Computed values

With SevenNet-0 (machine-learned potential), we obtain for Sc₃GeC (space group Pm3̄m, No. 221) a unit-cell volume of 86.76 Å³ and a number of atoms in the cell of 5.
Calculations on tin(II) iodide (space group P3̄m1, No. 164) with optB86b-vdW yield a cell volume V of 121.6 Å³ and a number of atoms in the cell of 3.
Calculations on AgZr₂ (space group Cmmm, No. 65) with MACE-MPA-0 (machine-learned potential) yield a unit cell volume of 250.1 Å³ and a number of atoms in the cell of 12.
Calculations on La₂NiGe (space group Pnma, No. 62) with r2SCAN meta-GGA yield a unit cell volume of 405.3 Å³, a number of atoms in the cell of 16 and a volume per atom of 25.33 Å³.
With PET-MAD-S 1.6 (machine-learned potential), we obtain for ordered Mg₀.₁₂₅Cd₀.₅Zn₀.₃₇₅S (space group P3m1, No. 156) a unit cell volume of 364.8 Å³, a number of atoms in the cell of 16 and a volume per atom of 22.80 Å³.
Calculations on AgBiP₂S₆ (space group P1̄, No. 2) with r2SCAN meta-GGA (remark: it relaxed far from the starting structure) yield a cell volume of 461.6 Å³ and a number of formula units Z of 2.
With r2SCAN meta-GGA, we obtain for V₆WPd (space group I4/mmm, No. 139) a unit cell volume (Z = 2) of 218.5 Å³.
With r2SCAN+D3(BJ)-ATM, we obtain for CaAg₂In (space group I4/mmm, No. 139) a cell volume V of 168.9 Å³, a number of formula units Z of 2 and a volume per atom of 21.11 Å³.
With LC-ωPBE, we obtain for Mg₃HgS₄ (space group P4̄3m, No. 215) a unit-cell volume of 182.2 Å³ and a number of formula units Z of 1.
With SevenNet-l3i5 (machine-learned potential), we obtain for Sr₂Bi₂NiTe₂O₁₂ (space group R3̄, No. 148) a unit cell volume (hexagonal axes, Z = 3) of 757.1 Å³.
Calculations on γ-gallium selenide (space group R3m, No. 160) with HSE06+D3 yield a conventional cell volume (hexagonal axes, 12 atoms) of 299.9 Å³.
Calculations on TcN (space group P63/mmc) with r2SCAN+rVV10 yield a volume of the unit cell of 38.24 Å³ and a number of formula units Z of 2.